First-principles data

- MnPd$_{12}$Au$_{3}$ [P4/mmm]: DFT (r2SCAN) 3d orbital population per Mn atom (occupied states) 5.4, occupied Mn 3d band centre relative to E$_{F}$ -2.83 eV, 4d orbital population per Pd atom (occupied states) 9.3, occupied Pd 4d band centre relative to E$_{F}$ -2.39 eV, 5d orbital population per Au atom (occupied states) 9.7, occupied Au 5d band centre relative to E$_{F}$ -4.01 eV
- PrYCu$_{2}$O$_{2}$S$_{2}$ [P4mm]: DFT (r2SCAN) hole effective mass in the ab plane 0.97 m_e, c-axis hole effective mass 4.6 m_e
- SrGa$_{2}$Sb$_{2}$O$_{7}$(01-12) surface [R32], top layer half a plane of O, then Sb, from the bulk band edges: DFT (r2SCAN) surface EA 2.66 eV
- La$_{2}$Cu$_{4}$AuGe$_{3}$ [P-4m2]: DFT (r2SCAN) elastic shear modulus 38.8 GPa, Young modulus 103 GPa, Poisson's coefficient ν 0.33, density 8.54 g/cc, B 103 GPa, universal elastic anisotropy index 0.36
- Sr$_{2}$Rh$_{3}$Sn$_{5}$ [Ibam]: DFT (r2SCAN) bare plasma frequency ω$_{pl}$ 2.43 eV, root-mean-square Fermi velocity 3.02 ×10⁵ m/s, figure of merit ρ$_{0λ}$ 27.4 ×10⁻¹⁶ Ω m², minimum plasma frequency 2.02 eV, largest principal value of ω$_{p}$ 2.68 eV, ρ × λ (best axis) 22.3 ×10⁻¹⁶ Ω m²
- C6H16BrN [P21]: r2SCAN+rVV10 formation energy from the elements -0.26 eV atom⁻¹
- Cu3Au-type MnNi$_{3}$(100) surface: DFT (r2SCAN) surface energy 2.48 J/m2
- Mg3Mn4S8 [C2/m]: DFT (r2SCAN) elastic shear modulus 43.9 GPa, Young modulus 109 GPa, Poisson's coefficient ν 0.24, density 3.37 g/cc, B 71.1 GPa, universal elastic anisotropy index 0.00
- SrMgAg$_{2}$Zn$_{2}$ [P-3m1]: MACE-MPA-0 (machine-learned potential) formation energy from the elements -0.24 eV atom⁻¹
- La3AgN [Cmcm]: r2SCAN+rVV10 average partial charge on lanthanum by Bader partitioning 1.11 e, average partial charge on silver by Bader partitioning -1.51 e, average partial charge on nitrogen by Bader partitioning -1.82 e
- BaVS$_{3}$ [Cc]: DFT (r2SCAN) T$_{ord}$ (mean field) 142 K, Curie-Weiss temperature θ$_{CW}$ 141 K
- Rb$_{3}$CrNp$_{3}$Se$_{8}$ [R-3m]: r2SCAN+rVV10 magnitude of the Cr quadrupole coupling constant 3.50 MHz, highest Cr NQR frequency 1.75 MHz
- AgScSnS$_{4}$ [Imma], conduction electrons: HSE06 + SOC Seebeck coefficient at 900 K and a carrier concentration of 1e+18 cm⁻³ -442 μV/K, Seebeck coefficient at 900 K and a carrier concentration of 1e+19 cm⁻³ -273 μV/K, Seebeck coefficient at 900 K and a carrier concentration of 1e+20 cm⁻³ -124 μV/K
- CrCoIr$_{6}$ [P4/mmm]: DFT (r2SCAN) elastic shear modulus 197 GPa, Young modulus 488 GPa, Poisson's coefficient ν 0.24, density 19.2 g/cc, B 311 GPa, universal elastic anisotropy index 0.34
- ordered BiSeI$_{0.5}$Br$_{0.5}$ [P3m1]: r2SCAN+rVV10 nearest-neighbour bond length d(Bi–Se) 2.84 Å, nearest-neighbour bond length d(Bi–Br) 3.07 Å, nearest-neighbour bond length d(Bi–I) 3.24 Å
- molybdomenite (PbSeO$_{3}$): r2SCAN+rVV10 rms displacement of O along the a axis at 298 K 0.121 Å, u$_{rms}$(O) along b at 298 K 0.145 Å, rms displacement of O along c at 298 K 0.143 Å
- MgCrP$_{2}$O$_{7}$ [P-1]: r2SCAN+U energy above hull (E$_{hull}$) 41 meV per atom, density 3.21 g/cc
- Rb$_{2}$NaGaO$_{3}$ [C2/m]: DFT (r2SCAN) principal component of the electric field gradient at the sodium site -1.01 ×10²¹ V/m², EFG asymmetry parameter η at the Na site 0.91, magnitude of the Na quadrupole coupling constant 2.54 MHz, highest Na NQR frequency 1.43 MHz, principal component of the electric field gradient at the gallium site 8.66 ×10²¹ V/m², EFG asymmetry parameter η at the Ga site 0.27
- Li$_{2}$BaAsH [Cmcm]: r2SCAN shifted to the HSE06 gap long-wavelength refractive index 2.62, electronic part of the relative permittivity (ε$_{el}$) 6.87, refractive index at 589 nm 3.02, birefringence in the long-wavelength limit 0.218, birefringence at a wavelength of 589 nm 0.300, photon energy at which the direct absorption coefficient reaches 1 μm⁻¹ 2.10 eV
- FeCo$_{5}$Ir$_{6}$ [P2/m]: DFT (r2SCAN) calculated SOC-corrected band gap 0.00 eV
- ordered Hg$_{0.2}$Cd$_{0.8}$Te(132) surface [I-4]: r2SCAN+rVV10 surface energy 0.35 J/m2
- BaMoO$_{3}$(SeO$_{3}$) [P2$_{1}$/c]: DFT (r2SCAN) static dielectric constant ε$_{0}$ 12.8
- Sr$_{2}$CuSbS$_{5}$ [Cmc2$_{1}$]: DFT (r2SCAN) electron effective mass m$_{e}$* along the a direction 0.55 m_e, electron effective mass along c 0.77 m_e, effective mass of electrons along the crystallographic b axis 4.8 m_e
- CsCaICl$_{2}$ [P4/mmm]: r2SCAN+rVV10 hole effective mass in the ab plane 2.2 m_e, c-axis hole effective mass 1.1 m_e